Crystal; Space group; Theory; Volume [Å³/atom]
C₂Cs₂O₆Pb; R3̄m; r²SCAN; 17.7